Computed values

r²SCAN+rVV10 run on InW3Te3 in P6_3/m finished: Im ε_inter at ħω = 3 eV = 18, Im ε_inter at ħω = 5 eV = 15
r²SCAN shifted to the HSE06 gap + SOC run on Rb2TlSbF6 in R3 finished: static index of refraction (electronic only) = 1.64, electronic part of the relative permittivity (εel) = 2.69, n(589 nm) = 1.67, zero-frequency electronic birefringence Δn(0) = 0.026, Δn(589 nm) = 0.031, reciprocal dispersive power = 30
r²SCAN+rVV10 with HSE06 band edges run on P6_3mc CdBr2(0001) [4H polytype]/P6_3mc CdS(10-10) finished: valence-band edge of the film above that of the substrate = -1.67 eV, conduction-band edge of the film above that of the substrate = 0.0233 eV
r2SCAN run on Ca3Rh2Sn7 in Cmmm finished: 400–700 nm absorption cross section per volume of a sphere in water in the small-particle limit = 19 μm²/μm³, 700–1350 nm absorption cross section per volume of a sphere in water in the small-particle limit = 6.2 μm²/μm³
r2SCAN run on Ti6Co5Ir in Immm, 193Ir Mössbauer spectroscopy finished: Ir Mössbauer isomer shift with respect to iridium metal = 2.32 mm/s
r²SCAN + SOC run on MoGe2 in Pnma (remark: The undoped crystal's own electrons and holes change the coefficient by 10 μV/K or more up to 10²¹ per cm³ at 300 K, up to 10²¹ at 600 K and up to 10²¹ at 900 K, and the second set's often at heavier doping and lower temperature too. Those values, of which some even have their sign reversed, hang on the overlap, and on giving electrons and holes the same relaxation time) finished: Sa (undoped, 300 K) = -28 μV/K, Sa (undoped, 600 K) = -40 μV/K, Sa (undoped, 900 K) = -47 μV/K, b-axis Seebeck coefficient αb (undoped, T = 300 K) = 41 μV/K, b-axis Seebeck coefficient αb (undoped, T = 600 K) = 66 μV/K, b-axis Seebeck coefficient αb (undoped, T = 900 K) = 74 μV/K
r²SCAN+rVV10 run on BaGeS3 in P2_1/c finished: m*h,b = 0.67 m₀, effective mass of holes at 5° to the c-axis = 2.5 m₀, hole effective mass at 5° from the normal to the bc plane = 7.4 m₀
r2SCAN run on Sr2In3Sn2 in C2/m, 119Sn Mössbauer spectroscopy finished: isomer shift at Sn nuclei (CaSnO3 or SnO2 standard) = 2.16 mm/s, quadrupolar splitting for Sn = -0.98 mm/s, zz component of the Sn electric-field-gradient tensor in its principal axis system = 11.2 ×10²¹ V/m², Sn quadrupolar asymmetry parameter ηQ = 0.58
PBEsol run on low-temperature orthorhombic NaCN(001) surface in Pmmn, 19.4-Å-thick slab finished: surface electron affinity χ = 2.8 eV
HSE06 + SOC run on NiAs-type MgTe in P6_3/mmc finished: Sa (undoped, 600 K) = -705 μV/K, Sa (undoped, 900 K) = -433 μV/K, intrinsic c-axis thermopower at 600 K = -256 μV/K, intrinsic c-axis thermopower at 900 K = -280 μV/K
r²SCAN+rVV10 run on ordered AgIn0.5Al0.5Se2 in I-4 finished: number of electrons in occupied 4d states per Ag atom = 9.9, centroid of the occupied Ag 4d PDOS (E_VBM = 0) = -3.06 eV, number of electrons in occupied 5s states per In atom = 1.0, centroid of the occupied In 5s PDOS (E_VBM = 0) = -6.25 eV, number of electrons in occupied 5p states per In atom = 1.6, number of electrons in occupied 3p states per Al atom = 1.6
r²SCAN+rVV10 run on R-3m Sb2Te3(0001) on top of R-3m NaN3(01-12) finished: W_sep = 0.236 J/m^2, minimum distance across the interface d_min = 3.32 Å, dipole-induced potential shift at the interface = 0.245 eV